First-principles data

Y6O (Pnma) | r2SCAN meta-GGA | Y 4d PDOS at EF (states/eV/Y atom) 0.76 | O 2p PDOS at EF (states/eV/O atom) 0.039
Y2MoRu5B2 (P4/mbm) | r2SCAN meta-GGA | Y 4d PDOS at EF (states/eV/Y atom) 0.28 | Mo 4d PDOS at EF (states/eV/Mo atom) 0.54 | Ru 4d PDOS at EF (states/eV/Ru atom) 0.57 | B 2p PDOS at EF (states/eV/B atom) 0.23
Pt2IrRh2Ni2 (C2/m) | r2SCAN meta-GGA | Ni 3d PDOS at EF (states/eV/Ni atom) 1.10 | Rh 4d PDOS at EF (states/eV/Rh atom) 1.34 | Ir 5d PDOS at EF (states/eV/Ir atom) 1.38 | Pt 5d PDOS at EF (states/eV/Pt atom) 0.92
Sn2Rh4Sc (R-3m) | r2SCAN meta-GGA | Sc 3d PDOS at EF (states/eV/Sc atom) 0.18 | Rh 4d PDOS at EF (states/eV/Rh atom) 0.29 | Sn 5s PDOS at EF (states/eV/Sn atom) 0.036 | Sn 5p PDOS at EF (states/eV/Sn atom) 0.15
Au2SbP2 (C2/m) | r2SCAN meta-GGA | Au 5d PDOS at EF (states/eV/Au atom) 0.009 | Sb 5s PDOS at EF (states/eV/Sb atom) 0.005 | Sb 5p PDOS at EF (states/eV/Sb atom) 0.015 | P 3p PDOS at EF (states/eV/P atom) 0.017
Sc3Au2Zn (P-3m1) | r2SCAN meta-GGA | Sc 3d PDOS at EF (states/eV/Sc atom) 0.83 | Au 5d PDOS at EF (states/eV/Au atom) 0.087 | Zn 3d PDOS at EF (states/eV/Zn atom) 0.012
La5Ag2N2 (Ima2) | r2SCAN+rVV10 | La 5d PDOS at EF (states/eV/La atom) 0.93 | La 4f PDOS at EF (states/eV/La atom) 0.069 | Ag 4d PDOS at EF (states/eV/Ag atom) 0.064 | N 2p PDOS at EF (states/eV/N atom) 0.071
RhZnMgO4 (Imma) | r2SCAN meta-GGA | Zn 3d PDOS at EF (states/eV/Zn atom) 0.012 | Rh 4d PDOS at EF (states/eV/Rh atom) 0.54 | O 2p PDOS at EF (states/eV/O atom) 0.088
Cu7PdNi4 (P-1) | r2SCAN meta-GGA | Ni 3d PDOS at EF (states/eV/Ni atom) 1.36 | Pd 4d PDOS at EF (states/eV/Pd atom) 0.33 | Cu 3d PDOS at EF (states/eV/Cu atom) 0.15
CaSrF5 (P4/mmm) | r2SCAN meta-GGA | Sr 4d PDOS at EF (states/eV/Sr atom) 0.003 | Ca 3d PDOS at EF (states/eV/Ca atom) 0.003 | F 2p PDOS at EF (states/eV/F atom) 0.17
In12AuBa2 (P4/nbm) | r2SCAN meta-GGA | Ba 5d PDOS at EF (states/eV/Ba atom) 0.38 | Au 5d PDOS at EF (states/eV/Au atom) 0.076 | In 5s PDOS at EF (states/eV/In atom) 0.064 | In 5p PDOS at EF (states/eV/In atom) 0.28
Sn6Fe4Ca (I-42m) | r2SCAN meta-GGA | Ca 3d PDOS at EF (states/eV/Ca atom) 0.26 | Fe 3d PDOS at EF (states/eV/Fe atom) 0.74 | Sn 5s PDOS at EF (states/eV/Sn atom) 0.052 | Sn 5p PDOS at EF (states/eV/Sn atom) 0.30
Co2Pt3Zn (P4/mmm) | r2SCAN meta-GGA | Co 3d PDOS at EF (states/eV/Co atom) 0.98 | Pt 5d PDOS at EF (states/eV/Pt atom) 0.27 | Zn 3d PDOS at EF (states/eV/Zn atom) 0.009
Pd3ScSr2Sb4 (P-4m2) | r2SCAN meta-GGA | Sr 4d PDOS at EF (states/eV/Sr atom) 0.20 | Sc 3d PDOS at EF (states/eV/Sc atom) 0.70 | Pd 4d PDOS at EF (states/eV/Pd atom) 0.46 | Sb 5s PDOS at EF (states/eV/Sb atom) 0.054 | Sb 5p PDOS at EF (states/eV/Sb atom) 0.50
SnAg2LaGe (I4mm) | r2SCAN meta-GGA | La 5d PDOS at EF (states/eV/La atom) 0.43 | La 4f PDOS at EF (states/eV/La atom) 0.080 | Ag 4d PDOS at EF (states/eV/Ag atom) 0.044 | Sn 5s PDOS at EF (states/eV/Sn atom) 0.020 | Sn 5p PDOS at EF (states/eV/Sn atom) 0.28 | Ge 4s PDOS at EF (states/eV/Ge atom) 0.018
Ir4RuCr3 (Pmma) | r2SCAN meta-GGA | Cr 3d PDOS at EF (states/eV/Cr atom) 0.69 | Ru 4d PDOS at EF (states/eV/Ru atom) 0.50 | Ir 5d PDOS at EF (states/eV/Ir atom) 0.50